Task: estimate the r2SCAN result for MgIrB [P6222].
Answer: net spin moment 0.00 μ_B/atom

Task: estimate the SCAN+rVV10 result for CuNiO2 [C2/m].
Answer: net spin moment 0.25 μ_B/atom

Q: What does r2SCAN give for the (001) face of Y2Co3Al9 [Cmcm] (2 Al termination above Al)?
A: The workfunction is 4.51 eV.

Q: What does r2SCAN give for BaPd2Zn9 [I41/amd]?
A: The abs(CQ) for Pd is 78.8 MHz and the highest Pd NQR frequency is 22.9 MHz.

Task: estimate the r2SCAN+rVV10 result for C14H11DyN2O11 [P-1].
Answer: B0 29 GPa

Task: estimate the BLYP result for Cu6Ga2BiSb [P-6m2] (remark: doubtful).
Answer: mean density of states in a window of roughly ±0.2 eV centred on EF 0.414 states/eV per atom

Task: estimate the r2SCAN with spin–orbit coupling result for holes in Ba6Sc2W3O18 [R-3m].
Answer: peak τ-scaled power factor σS²/τ at 300 K 23 ×10¹⁰ W/(m K² s), peak τ-scaled power factor σS²/τ at 600 K 34 ×10¹⁰ W/(m K² s) and peak τ-scaled power factor σS²/τ at 900 K 37 ×10¹⁰ W/(m K² s)

Q: What does r2SCAN give for V_Si⁰ in zircon-type HfSiO4 (Si-rich)?
A: The change in total magnetic moment is 0.0 μB.

Q: What does r2SCAN give for BaPtSn2Si [I4mm]?
A: The density of states at the Fermi level is 0.30 per eV per atom.

Q: What does r2SCAN+rVV10 give for La4N2Te3 [C2/m]?
A: The isochoric specific heat capacity (298 K) is 0.214 J g⁻¹ K⁻¹.

Q: What does rVV10 give for V_H⁰ in InHS [P-1] (24-atom supercell)?
A: The net spin magnetic moment per cell is 1 μB.

Task: estimate the PBEsol result for SnPbCd6Se6Te2 [Pm].
Answer: density ρ 7.285 g cm⁻³, average nearest-neighbor distance ⟨dNN⟩ 2.866 Å, lattice constant a 7.129 Å, lattice parameter b 4.113 Å, unit-cell edge length c 13.65 Å and β (conventional cell) 100.0 °

Task: estimate the r2SCAN result for Y4GeP3 [Pm-3m].
Answer: ε1 at 633 nm 4.0 and absorptive part ε2 of the complex permittivity for 633 nm light 7.9

Task: estimate the HSE06 result for the Ti_Mg–V_Mg complex in MgO [Fm-3m].
Answer: Eb for Ti_Mg⁺² + V_Mg⁰ → (Ti_Mg–V_Mg)⁺² (> 0 is attractive) 0.64 eV, Eb for Ti_Mg⁺² + V_Mg⁻¹ → (Ti_Mg–V_Mg)⁺¹ (> 0 is attractive) 1.33 eV, Eb for Ti_Mg⁺² + V_Mg⁻² → (Ti_Mg–V_Mg)⁰ (> 0 is attractive) 1.96 eV, Eb for Ti_Mg⁺¹ + V_Mg⁻² → (Ti_Mg–V_Mg)⁻¹ (> 0 is attractive) 1.06 eV and Eb for Ti_Mg⁰ + V_Mg⁻² → (Ti_Mg–V_Mg)⁻² (> 0 is attractive) 0.17 eV

Q: What does r2SCAN give for orthorhombic CaGeO3 perovskite?
A: The lattice thermal conductivity along the most conductive direction at 300 K (BTE, r2SCAN) is 9.25 W m⁻¹ K⁻¹.

Q: What does r2SCAN+U give for Tl2SrUF8 [Pmmm]?
A: The energy above the ground-state hull is 32 meV/atom and the density ρ is 6.78 g cm⁻³.

Q: What does r2SCAN give for YNi2Al2 [I4/mmm]?
A: The intensity reflection coefficient at 450 nm is 44 %, the intensity reflection coefficient at 550 nm is 59 %, the intensity reflection coefficient at 633 nm is 63 % and the intensity reflection coefficient at 650 nm is 63 %.

Task: estimate the PBEsol result for ordered In0.5Al0.5P0.5Sb0.5 [R3m] (under biaxial strain of -1.2% in the (0001) plane).
Answer: lowest optical phonon frequency at Γ (imaginary shown as negative) 47.37 cm-1

Task: estimate the r2SCAN result for Ag8Zn2Ga [C2/m].
Answer: imaginary part of the dielectric constant due to interband transitions at 3 eV 5.4 and imaginary part of the dielectric constant due to interband transitions at 5 eV 3.5

Q: What does r2SCAN+rVV10 give for a-Sb36Te42Se22 (remark: a learned potential made the glass; this method failed its lab check; its conductivities tend to be low)?
A: The κAF(300 K) is 0.164 W m⁻¹ K⁻¹ and the thermal diffusivity at 300 K is 0.138 mm²/s.

Task: estimate the r2SCAN result for Bi4FeS7 [C2/m].
Answer: electron effective mass me* along the b direction 0.14 m0, effective electron mass at 3° to the a direction 0.25 m0 and me* at 3° from the ab-plane normal 2.2 m0

Task: estimate the r2SCAN+rVV10 shifted to the HSE06 gap result for CaThBr6 [C2/m].
Answer: real part of the refractive index for E ∥ b at 589 nm 1.88, n(589 nm) at 39° from c 1.92 and n(589 nm) at 22° from the a axis 1.92

Q: What does TPSSh give for C8H7BrO2 [P-1]?
A: The calculated minimum direct band gap is 3.189 eV.

Task: estimate the r2SCAN result for LuScCu2O2Te2 [P4mm].
Answer: average volume per atom 17.4 Å3/atom